Simulation summary

Q: What does r²SCAN+rVV10 give for GeLaSe3 in P21/c?
A: The occupation n_4p per Se atom is 4.5 and the mean energy of the filled selenium 4p states measured from the valence band edge is -2.24 eV.

When RbBH4 (Fm-3m) is measured, the formation enthalpy is -56.6 kcal/mol (298 K).
Task: estimate the LAK result for cubic rubidium borohydride in F-43m.
Answer: heat of formation -0.5 eV atom⁻¹

Q: What does DFT (r2SCAN) give for GaLi2S4Tl in I-4 (in the unit cell of Li2TlGaSe4)?
A: The wavenumber of the lowest-lying optical phonon at the Brillouin zone centre (negative if imaginary) is 81.98 cm^-1, the average high-frequency dielectric constant is 5.192 and the n_avg (long-wavelength limit, mean over directions) is 2.279.

Task: estimate the DFT (r2SCAN) result for InMn2Na3Se6 in C2/m.
Answer: D(EF) 0.39 per eV per atom

Q: What does r²SCAN + spin-orbit coupling give for free holes in molybdenum trioxide (MoO3) in Pc?
A: The thermopower at 900 K for a doping level of 1e+18 cm⁻³ is 887 μV/K, the thermopower at 900 K for a doping level of 1e+19 cm⁻³ is 688 μV/K, the thermopower at 900 K for a doping level of 1e+20 cm⁻³ is 490 μV/K and the thermopower at 900 K for a doping level of 1e+21 cm⁻³ is 295 μV/K.

Q: What does r²SCAN+rVV10 give for CrFr2Se2 in Ibam?
A: The occupation n_3d per Cr atom is 4.8, the mean energy of the filled chromium 3d states measured from the valence band edge is -1.45 eV, the occupation n_4p per Se atom is 5.1 and the mean energy of the filled selenium 4p states measured from the valence band edge is -2.48 eV.

Q: What does linear response in PBEsol give for Ti4N5 in I4/m?
A: The total EPC strength is 0.59.

Task: estimate the r²SCAN+rVV10 result for orthorhombic Cu2GeTe3(121)/tetragonal Mo5Ge3(101).
Answer: interfacial work of separation 2.31 J m-2, minimum atom–atom distance between film and substrate 2.59 angstrom and interfacial contact potential -0.01 eV

Task: estimate the DFT (r2SCAN) result for AlPt3 in I4/mcm.
Answer: unit-cell edge length a 5.471 angstrom and unit-cell edge length c 7.883 angstrom

Q: What does r²SCAN+rVV10 give for hexagonal C(0001)/B1 MgO(100), coincidence cell 2 (remark: this method failed a lab check: work of separation)?
A: The interfacial work of separation is 0.322 J m-2.

Q: What does r²SCAN with HSE06 band edges give for interstitial Ge in BeGeN2 in I-42d (in equilibrium with the phases into which the crystal would decompose)?
A: The defect formation energy at the valence band maximum (q = -2) is 18.91 eV.

Task: estimate the DFT (r2SCAN) result for CoNb in Pm-3m.
Answer: largest local moment 1.71 μ_B, magnetization 0.74 T, absolute spin polarisation at the Fermi level 25 % and E(lowest non-FM order) − E(FM) 55.4 meV per magnetic atom